Calculations on BiAl5P4 (space group I-4, tetragonal) with r²SCAN+rVV10 yield a magnetic moment per formula unit of 0.00 μB.

With r²SCAN, we obtain for ZrMgSi (space group P4/nmm, tetragonal) a magnetic moment per formula unit of 0.00 μB.

Calculations on NiMg2O3 (space group Immm, orthorhombic) with GGA-PBEsol yield a magnetic moment per formula unit of 0.00 μB.

Calculations on PtCo8 (space group I4/mmm, tetragonal) with WC yield a magnetic moment per formula unit of 13.34 μB.

Calculations on LaRh3Pt2 (space group P6/mmm) with r²SCAN yield a magnetic moment per formula unit of 0.00 μB.

With r²SCAN+rVV10, we obtain for Y10Sb3Te3 (space group P-62m, hexagonal) a magnetic moment per formula unit of 0.00 μB.

Calculations on Zr3Sb (space group Pm-3n, cubic) with r²SCAN+rVV10 yield a magnetic moment per formula unit of 0.00 μB.

Calculations on Ag2ZnSnTe4 (space group I-4) with r²SCAN yield a magnetic moment per formula unit of 0.00 μB.

With r²SCAN, we obtain for GaSiO2 (space group P1, triclinic) a magnetic moment per formula unit of 0.00 μB.

Calculations on SbCrF6 (space group R-3, rhombohedral) with PBEsol+U (remark: another spin order may be lower) yield a magnetic moment per formula unit of 3.00 μB.

With r²SCANh, we obtain for Cu8B24S13 (space group P1) a magnetic moment per formula unit of 0.00 μB.

With r²SCAN, we obtain for Pd2CaAs (space group Pnma, orthorhombic) a magnetic moment per formula unit of 0.00 μB.

With r²SCAN, we obtain for antiperovskite Mg3SbN a magnetic moment per formula unit of 0.00 μB.

With GGA-PBEsol, we obtain for MnPt5P (space group P4/mmm) a magnetic moment per formula unit of 4.50 μB.

With r²SCAN+SOC, we obtain for SnVMoS6 (space group P3m1) (remark: another spin order may be lower) a magnetic moment per formula unit of 1.06 μB.

With r²SCAN+rVV10, we obtain for Ga15RuSi8Te8 (space group C2, monoclinic) (remark: the magnetic order is undecided) a magnetic moment per formula unit of 1.00 μB.

Calculations on MgBa2Sb2 (space group Pnma, orthorhombic) with r²SCAN+rVV10 yield a magnetic moment per formula unit of 0.00 μB.

With GGA-PBE, we obtain for Co2SrO3 (space group Cmmm, orthorhombic) (remark: another spin order may be lower) a magnetic moment per formula unit of 3.35 μB.

Calculations on Cs2TiI5 (space group I4mm) with r²SCAN+U+rVV10 yield a magnetic moment per formula unit of 0.00 μB.

With GGA-PBEsol, we obtain for PtCo (space group P4/nmm, tetragonal) a magnetic moment per formula unit of 2.10 μB.

With r²SCAN+U, we obtain for TlFeOF2 (space group P4/mmm) a magnetic moment per formula unit of 0.00 μB.

With LDA, we obtain for HgSrOSe (space group R3m, rhombohedral) a magnetic moment per formula unit of 0.00 μB.

With GGA-PBEsol, we obtain for WReS4 (space group P-6m2) a magnetic moment per formula unit of 0.19 μB.

Calculations on HgMg2O3 (space group P-3m1, trigonal) with r²SCAN+rVV10 yield a magnetic moment per formula unit of 0.00 μB.